Simulation summary

[DFT-r2SCAN] sodium europium molybdate in No. 12: cell volume V = 400.6 Å³, number of atoms in the cell = 24, volume per atom = 16.69 Å³
[DFT-r2SCAN] BaTaNO2 in No. 74: cell volume V = 277.8 Å³, number of formula units Z = 4
[DFT-PBEsol] Ca2LaAl9 in No. 166: cell volume V (hexagonal axes) = 726.3 Å³, number of formula units Z = 3
[DFT-r2SCAN] Mo3Ge2Si4 in I4/mmm: cell volume V (Z = 2) = 250.7 Å³